amorphous Si29S71 was studied in r2SCAN+rVV10 (remark: a learned potential made the glass; this method failed its lab check; its conductivities tend to be low), where its thermal conductivity at 600 K from Allen-Feldman theory equals 0.252 W/(m·K).
Within r2SCAN+rVV10, amorphous In0.67Sn0.33O1.665 (remark: a learned potential made the glass; this method failed its lab check; its conductivities tend to be low) is found to have a thermal conductivity at 600 K from Allen-Feldman theory of 0.905 W/(m·K).
Within r2SCAN+rVV10, amorphous Ag5Sb25Se50Te20 (remark: a learned potential made the glass; this method failed its lab check; its conductivities tend to be low) is found to have a thermal conductivity at 100 K from Allen-Feldman theory of 0.150 W/(m·K), a thermal conductivity at 150 K from Allen-Feldman theory of 0.158 W/(m·K), a thermal conductivity at 200 K from Allen-Feldman theory of 0.160 W/(m·K), a thermal conductivity at 250 K from Allen-Feldman theory of 0.162 W/(m·K), a thermal conductivity at 400 K from Allen-Feldman theory of 0.163 W/(m·K) and a thermal conductivity at 500 K from Allen-Feldman theory of 0.164 W/(m·K).
Within r2SCAN+rVV10, amorphous Hf0.74Ge0.26O2 (remark: a learned potential made the glass; this method failed its lab check; its conductivities tend to be low) is found to have a thermal conductivity at 100 K from Allen-Feldman theory of 0.378 W/(m·K), a thermal conductivity at 150 K from Allen-Feldman theory of 0.519 W/(m·K), a thermal conductivity at 200 K from Allen-Feldman theory of 0.626 W/(m·K), a thermal conductivity at 250 K from Allen-Feldman theory of 0.706 W/(m·K), a thermal conductivity at 400 K from Allen-Feldman theory of 0.840 W/(m·K) and a thermal conductivity at 500 K from Allen-Feldman theory of 0.882 W/(m·K).
amorphous Zr0.67Al0.33O1.835 was studied in r2SCAN+rVV10 (remark: a learned potential made the glass; this method failed its lab check; its conductivities tend to be low), where its thermal conductivity at 100 K from Allen-Feldman theory equals 0.476 W/(m·K), its thermal conductivity at 150 K from Allen-Feldman theory equals 0.696 W/(m·K), its thermal conductivity at 200 K from Allen-Feldman theory equals 0.860 W/(m·K), its thermal conductivity at 250 K from Allen-Feldman theory equals 0.978 W/(m·K), its thermal conductivity at 400 K from Allen-Feldman theory equals 1.17 W/(m·K) and its thermal conductivity at 500 K from Allen-Feldman theory equals 1.23 W/(m·K).
Within r2SCAN+rVV10, amorphous Si41B29Ca16Y14 oxide (remark: a learned potential made the glass; this method failed its lab check; its conductivities tend to be low) is found to have a thermal conductivity at 100 K from Allen-Feldman theory of 0.400 W/(m·K), a thermal conductivity at 150 K from Allen-Feldman theory of 0.527 W/(m·K), a thermal conductivity at 200 K from Allen-Feldman theory of 0.611 W/(m·K), a thermal conductivity at 250 K from Allen-Feldman theory of 0.669 W/(m·K), a thermal conductivity at 400 K from Allen-Feldman theory of 0.773 W/(m·K) and a thermal conductivity at 500 K from Allen-Feldman theory of 0.812 W/(m·K).
Within r2SCAN+rVV10, amorphous Hf0.6La0.3Si0.1O1.85 (remark: a learned potential made the glass; this method failed its lab check; its conductivities tend to be low) is found to have a thermal conductivity at 100 K from Allen-Feldman theory of 0.395 W/(m·K), a thermal conductivity at 150 K from Allen-Feldman theory of 0.529 W/(m·K), a thermal conductivity at 200 K from Allen-Feldman theory of 0.628 W/(m·K), a thermal conductivity at 250 K from Allen-Feldman theory of 0.698 W/(m·K), a thermal conductivity at 400 K from Allen-Feldman theory of 0.809 W/(m·K) and a thermal conductivity at 500 K from Allen-Feldman theory of 0.843 W/(m·K).
amorphous Sn0.56Zn0.38Zr0.06O1.62 was studied in r2SCAN+rVV10 (remark: a learned potential made the glass; this method failed its lab check; its conductivities tend to be low), where its thermal conductivity at 600 K from Allen-Feldman theory equals 0.960 W/(m·K).
Within r2SCAN+rVV10, amorphous Si84Al10Mg6 oxide (remark: a learned potential made the glass; this method failed its lab check; its conductivities tend to be low) is found to have a thermal conductivity at 100 K from Allen-Feldman theory of 0.473 W/(m·K), a thermal conductivity at 150 K from Allen-Feldman theory of 0.660 W/(m·K), a thermal conductivity at 200 K from Allen-Feldman theory of 0.789 W/(m·K), a thermal conductivity at 250 K from Allen-Feldman theory of 0.883 W/(m·K), a thermal conductivity at 400 K from Allen-Feldman theory of 1.05 W/(m·K) and a thermal conductivity at 500 K from Allen-Feldman theory of 1.11 W/(m·K).
Within r2SCAN+rVV10, amorphous HfAlYOxNy (Hf:Al:Y = 56:24:20, O:N = 83:17) (remark: a learned potential made the glass; this method failed its lab check; its conductivities tend to be low) is found to have a thermal conductivity at 100 K from Allen-Feldman theory of 0.381 W/(m·K), a thermal conductivity at 150 K from Allen-Feldman theory of 0.532 W/(m·K), a thermal conductivity at 200 K from Allen-Feldman theory of 0.648 W/(m·K), a thermal conductivity at 250 K from Allen-Feldman theory of 0.734 W/(m·K), a thermal conductivity at 400 K from Allen-Feldman theory of 0.876 W/(m·K) and a thermal conductivity at 500 K from Allen-Feldman theory of 0.921 W/(m·K).
Within r2SCAN+rVV10, amorphous Nb0.5Ta0.5O2.5 (remark: a learned potential made the glass; this method failed its lab check; its conductivities tend to be low) is found to have a thermal conductivity at 600 K from Allen-Feldman theory of 0.823 W/(m·K).
amorphous Sb32Te50Se18 was studied in r2SCAN+rVV10 (remark: a learned potential made the glass; this method failed its lab check; its conductivities tend to be low), where its thermal conductivity at 100 K from Allen-Feldman theory equals 0.149 W/(m·K), its thermal conductivity at 150 K from Allen-Feldman theory equals 0.155 W/(m·K), its thermal conductivity at 200 K from Allen-Feldman theory equals 0.158 W/(m·K), its thermal conductivity at 250 K from Allen-Feldman theory equals 0.159 W/(m·K), its thermal conductivity at 400 K from Allen-Feldman theory equals 0.160 W/(m·K) and its thermal conductivity at 500 K from Allen-Feldman theory equals 0.161 W/(m·K).
amorphous Ta0.55Al0.18Nb0.16Hf0.11O2.265 was studied in r2SCAN+rVV10 (remark: a learned potential made the glass; this method failed its lab check; its conductivities tend to be low), where its thermal conductivity at 100 K from Allen-Feldman theory equals 0.351 W/(m·K), its thermal conductivity at 150 K from Allen-Feldman theory equals 0.478 W/(m·K), its thermal conductivity at 200 K from Allen-Feldman theory equals 0.572 W/(m·K), its thermal conductivity at 250 K from Allen-Feldman theory equals 0.641 W/(m·K), its thermal conductivity at 400 K from Allen-Feldman theory equals 0.762 W/(m·K) and its thermal conductivity at 500 K from Allen-Feldman theory equals 0.803 W/(m·K).
Within r2SCAN+rVV10, amorphous Sb28Ge10Se42S20 (remark: a learned potential made the glass; this method failed its lab check; its conductivities tend to be low) is found to have a thermal conductivity at 100 K from Allen-Feldman theory of 0.141 W/(m·K), a thermal conductivity at 150 K from Allen-Feldman theory of 0.151 W/(m·K), a thermal conductivity at 200 K from Allen-Feldman theory of 0.155 W/(m·K), a thermal conductivity at 250 K from Allen-Feldman theory of 0.158 W/(m·K), a thermal conductivity at 400 K from Allen-Feldman theory of 0.160 W/(m·K) and a thermal conductivity at 500 K from Allen-Feldman theory of 0.161 W/(m·K).
amorphous C0.54Si0.46 (ρ = 2.572 g/cm³) was studied in r2SCAN+rVV10 (remark: a learned potential made the glass; the glass is under strong stress; this method failed its lab check; its conductivities tend to be low), where its thermal conductivity at 100 K from Allen-Feldman theory equals 0.539 W/(m·K), its thermal conductivity at 150 K from Allen-Feldman theory equals 0.849 W/(m·K), its thermal conductivity at 200 K from Allen-Feldman theory equals 1.06 W/(m·K), its thermal conductivity at 250 K from Allen-Feldman theory equals 1.21 W/(m·K), its thermal conductivity at 400 K from Allen-Feldman theory equals 1.43 W/(m·K) and its thermal conductivity at 500 K from Allen-Feldman theory equals 1.49 W/(m·K).
Within r2SCAN+rVV10, amorphous Sn0.34Ga0.33Zn0.33O1.505 (remark: a learned potential made the glass; this method failed its lab check; its conductivities tend to be low) is found to have a thermal conductivity at 600 K from Allen-Feldman theory of 0.931 W/(m·K).
amorphous Ti0.65Bi0.2Pb0.15O1.75 was studied in r2SCAN+rVV10 (remark: a learned potential made the glass; this method failed its lab check; its conductivities tend to be low), where its thermal conductivity at 100 K from Allen-Feldman theory equals 0.353 W/(m·K), its thermal conductivity at 150 K from Allen-Feldman theory equals 0.505 W/(m·K), its thermal conductivity at 200 K from Allen-Feldman theory equals 0.617 W/(m·K), its thermal conductivity at 250 K from Allen-Feldman theory equals 0.697 W/(m·K), its thermal conductivity at 400 K from Allen-Feldman theory equals 0.828 W/(m·K) and its thermal conductivity at 500 K from Allen-Feldman theory equals 0.868 W/(m·K).
Within r2SCAN+rVV10, amorphous Ga19Se81 (remark: a learned potential made the glass; this method failed its lab check; its conductivities tend to be low) is found to have a thermal conductivity at 100 K from Allen-Feldman theory of 0.135 W/(m·K), a thermal conductivity at 150 K from Allen-Feldman theory of 0.143 W/(m·K), a thermal conductivity at 200 K from Allen-Feldman theory of 0.146 W/(m·K), a thermal conductivity at 250 K from Allen-Feldman theory of 0.148 W/(m·K), a thermal conductivity at 400 K from Allen-Feldman theory of 0.150 W/(m·K) and a thermal conductivity at 500 K from Allen-Feldman theory of 0.151 W/(m·K).
Within r2SCAN+rVV10, amorphous Ta0.65Sc0.35O2.15 (remark: a learned potential made the glass; this method failed its lab check; its conductivities tend to be low) is found to have a thermal conductivity at 600 K from Allen-Feldman theory of 0.955 W/(m·K).